DFT results

Within r2SCAN + SOC, KSb(PO4)2 (space group R-3) is found to have a spin splitting of the valence band of 0.00 meV, a VB spin-splitting coefficient α of 0.00 eV Å, a spin-splitting energy ΔE (CB) of 0.00 meV and a spin-splitting coefficient α$_{CB}$ of 0.00 eV Å.
Within HISS, Ca$_2$Ir$_4$ZnP$_3$ (space group P$\bar{4}$m2, No. 115) is found to have a DOS within ~0.4 eV of E$_F$ of 0.293 states/eV per atom.
CsInIBr (space group Pm, No. 6) was studied in r2SCAN+rVV10, where its V/N equals 43 A^3/atom.
Within r2SCAN meta-GGA, the (110) surface of Mo4N3 (space group Imm2) is found to have a surface formation energy of 2.5 J m-2.
Within HSE06 hybrid DFT, K$_3$TaF$_8$ (space group P6$_3$mc, No. 186) is found to have a computed band gap of 5.9 eV.
Tl2HfW3O12 (space group R-3m) was studied in HSE06 hybrid DFT, where its computed E$_g$^dir equals 4.00 eV, its computed band gap in the presence of spin-orbit coupling equals 3.82 eV and its computed spin-orbit-corrected direct band-gap energy equals 3.98 eV.
Within r2SCAN+rVV10 with HSE06 band edges, the Mo(110)/KBr(110) interface is found to have a Schottky barrier Φ$_n$ of 1.46 eV.
Within r2SCAN meta-GGA, W$_2$Pd$_2$AgAu (space group Imma, No. 74) (at 12 GPa) is found to have a lattice parameter a of 3.865 Å, a unit-cell edge length b of 3.868 Å, a unit cell dimension c of 24.32 Å, a ρ$_{calc}$ of 16.18 g/cm³, an average distance from each atom to its closest neighbor of 2.708 Å and a smallest first-neighbour distance of gold of 2.734 Å.
Within r2SCAN meta-GGA, a disordered solid solution of La$_{0.35}$Y$_{0.65}$NbO$_4$ (space group C2/c, No. 15) is found to have an energy of mixing of 9.4 meV per atom, an Ω (regular solution model) of 0.248 eV per shared site, a ρ$_{calc}$ of 5.66 g/cm³ and a deviation from Vegard's law, (V − V$_{Vegard}$)/V$_{Vegard}$ of 0.0 %.
Within r2SCAN + SOC, Rb4SiO4 (space group C2/c) is found to have a spin splitting of the valence band of 0.00 meV, a VB spin-splitting coefficient α of 0.00 eV Å, a spin-splitting energy ΔE (CB) of 0.00 meV and a spin-splitting coefficient α$_{CB}$ of 0.00 eV Å.
Within r2SCAN meta-GGA, a random alloy of CuIn0.625B0.375Se2 (space group I-42d) is found to have a mean separation between nearest-neighbor indium and selenium atoms of 2.60 Å and a mean separation between nearest-neighbor boron and selenium atoms of 2.13 Å.
K$_7$CaLu$_2$B$_{15}$O$_{30}$ (space group R32, No. 155) was studied in r2SCAN meta-GGA, where its average Bader charge of K equals 0.89 e, its average Bader charge of Ca equals 1.65 e, its average Bader charge of Lu equals 2.29 e, its average Bader charge of B equals 2.42 e and its average Bader charge of O equals -1.62 e.